DFT results

Calculations on KBaSb [No. 129] with rVV10 (remark: doubtful) yield a reciprocal of the direction-averaged inverse hole effective mass of 0.969 mₑ.
With HSE06+BSE, we obtain for Fr2AgGaF6 [Fm-3m] (-0.75% biaxial strain in the (111) plane) an Eb (lowest direct exciton) of 2.186 eV and a refractive index n at 589 nm with electron-hole interaction of 1.620.
With r2SCAN with HSE06 band edges, we obtain for N_O in Ba2Sc2(B2O5)(BO3)2 [No. 15] (site multiplicity 4, Wyckoff letter e, coordinates 0 0.58 0.25) a zero-phonon line for electron capture in charge state 0 of 3.20 eV, a Franck–Condon shift for electron capture at charge 0 of 1.20 eV, a mean phonon energy Eph for capture of an electron by the 0 charge state of 96 meV, a classical NMP barrier (e⁻ capture, initial charge state 0) of 0.84 eV, a PL band maximum ħω_max for radiative capture of a CBM electron in charge state 0 of 2.01 eV and a PL band width W(300 K) for electron capture by the 0 state of 0.82 eV.
With DFT-r2SCAN, we obtain for Ca2Pd4InSn3 [No. 115] an abs. cross section per particle volume (small sphere in water, 400–700 nm) of 36 μm²/μm³ and an abs. cross section per particle volume (small sphere in water, 700–1350 nm) of 4.9 μm²/μm³.
Calculations on FrNiAlF6 [No. 74] (T/K = 600) with r2SCAN+U yield a Λ_median of heat-carrying phonons of 1.1 nm, a v_median of heat-carrying phonons of 1.9 km s⁻¹ and a median relaxation time τ of the heat carriers of 0.67 ps.
With DFT-PBEsol, we obtain for SrZn3O4 [No. 221] (remark: without LO-TO splitting) a highest optical phonon frequency at Γ of 594 cm⁻¹.
Calculations on VHTe2 [No. 160] with r2SCAN+rVV10 yield a distance to the convex hull of 105 meV atom⁻¹, an E_coh per atom of 3.38 eV atom⁻¹, a ρ of 6.79 g/cm³ and a formation energy with SOC of -0.302 eV atom⁻¹.
With r2SCAN+rVV10, we obtain for Bi3SbS6 [No. 11] an exfoliation energy (E_exf) of 50.2 meV/Å², an exfoliation energy per atom of 117 meV atom⁻¹ and an exfoliation energy E_exf with the layer frozen at its bulk geometry of 77.8 meV/Å².
With DFT-r2SCAN, we obtain for LaY2AlC [No. 123] a solar energy absorption of an opaque layer of 51 %, a VLT (10 nm film) of 24 %, a width of the hyperbolic region of 0.00 eV and an average interband ε₂ between 800 and 2500 nm of 19.
With DFT-r2SCAN, we obtain for LaPdCu [No. 12] an ε2 at 3 eV excluding the intraband (Drude) term of 14 and an ε2 at 5 eV excluding the intraband (Drude) term of 6.6.
With DFT-r2SCAN, we obtain for Hf9Re4B [P63/mmc] a density of states at the Fermi energy including spin-orbit interaction of 0.57 per eV per atom.
With r2SCAN+U, we obtain for CoThCl6 [P21/c] (remark: the magnetic order is undecided) a highest magnetic moment on any atom of 2.69 μ_B, a magnetisation μ0M of 0.16 T and an energy gain of the FM state over the most stable alternative spin configuration of 0.0 meV per magnetic atom.
Calculations on MoCr4Ir [F-43m] with DFT-r2SCAN yield a largest local spin moment inside an integration sphere of 0.42 μ_B, a mean spin splitting ⟨ΔEs⟩ of the filled bands (topmost 1 eV) of 0.073 eV, a mean spin splitting ⟨ΔEs⟩ of the empty bands (lowest 1 eV) of 0.13 eV and a largest transport spin polarization of 21 %.
With r2SCAN+rVV10, we obtain for Pd_Ni (site 1 of 5) in Cr3Ni12Zn [No. 123] (Pd doping level: 4.17%) a DOS within ~0.4 eV of EF of 1.090 states/eV per atom, a spin polarization near EF of 24.72 %, a total spin moment per cell of 17.53 μ_B and a largest on-site spin moment of 2.861 μ_B.
With r2SCAN+rVV10, we obtain for PbIn4S7 [No. 31] a lead electric field gradient (Vzz) of -20.6 ×10²¹ V/m² and a ηQ(Pb) of 0.57.
With r2SCAN+U, we obtain for BeMo2O4 [No. 227] a volume of 10.8 Å^3/atom.
Calculations on AgPuH2Br8 [No. 2] with r2SCAN+rVV10 shifted to the HSE06 gap yield a refractive index n (λ → ∞) of 2.33, an electronic contribution to the dielectric constant of 5.44, a refractive index at a wavelength of 589 nm of 2.00, a birefringence in the long-wavelength limit of 0.494, a Δn(589 nm) of 0.658 and a direct absorption onset at α = 1 μm⁻¹ of 1.05 eV.
Calculations on a neutral Mg vacancy in MgLaSi2 [I41/amd] (32-atom cell) with DFT-r2SCAN yield a mean outward relaxation of the nearest neighbours around the defect of -0.024 Å and a maximum change in position of a host atom of 0.052 Å.
Calculations on Pd2Zn4GaAl [P-6m2] with DFT-r2SCAN yield a volume of 15.4 Å^3/atom.
With PET-OMat-S (machine-learned potential), we obtain for ScTi4Tl5 [No. 123] an elastic stiffness constant C44 of 53.59 GPa, an isotropic Poisson ratio (VRH) of 0.287, an aggregate compressional wave velocity VP of 3.608 km s⁻¹, a speed of sound (shear waves, polycrystal) of 1.971 km s⁻¹ and a Debye temperature (elastic) of 238.1 K.
Calculations on Tl2SiSe3 [No. 2] (biaxial ε∥ = -0.8%, (001) plane) with DFT-r2SCAN yield a lowest ω_opt(Γ) (< 0 if imaginary) of 24.81 cm⁻¹.
Calculations on LiPu(HF2)2F2 [No. 14] with DFT-r2SCAN yield an electron m* (∥ a) of 18 mₑ.
As measured, the (110) surface of InAs (F-43m) has a surface ionisation energy of 5.37 eV (single crystal, (110) face, 1x1 surface) and a surface electron affinity of 4.9 eV (single crystal, (110) face, photoelectric threshold minus gap). Calculations on the zinc-blende InAs (110) surface [No. 216] with HSE06, as a correction to r2SCAN+rVV10 yield a surface HSE06 ionization potential of 5.20 eV and a depth of the HSE06 conduction band minimum below the vacuum level of 4.77 eV.
With DFT-r2SCAN, we obtain for AgPdSe3 [No. 12] a 4d-projected local density of states at the Fermi level per eV per silver atom of 0.053, a 4d-projected local density of states at the Fermi level per eV per palladium atom of 0.47 and a 4p-projected local density of states at the Fermi level per eV per selenium atom of 0.34.